Simulation summary

Cu3Mo2O9 (Pnma, #62)
functional: r²SCAN
unit cell volume: 775.6 Å³
number of formula units Z: 4
volume per atom: 13.85 Å³

Bi2Te2Se (R-3m, #166)
functional: PBE+D3(BJ)
unit cell volume (hexagonal axes, 15 atoms): 473.2 Å³

Cd3S2Te (Cc, #9)
functional: HSE06
unit cell volume (24 atoms): 683.1 Å³
volume per atom: 28.46 Å³

Hf3ZrFe4 (P4/mmm)
functional: PET-OMat-S (machine-learned potential)
unit cell volume: 123.9 Å³
number of formula units Z: 1
volume per atom: 15.49 Å³

Ni2CuAu5 (P2/m, #10)
functional: PET-OMat-S (machine-learned potential)
unit cell volume: 124.4 Å³
number of atoms in the cell: 8

MgPb3Zn2Te6 (P3m1, #156)
functional: rSCAN
unit cell volume (Z = 1): 447.3 Å³

Fe (Fm-3m)
functional: LDA
unit cell volume (4 atoms): 38.51 Å³

CuIn4AlTe8 (P-42m)
functional: r²SCAN
unit cell volume (Z = 1): 481.9 Å³
volume per atom: 34.42 Å³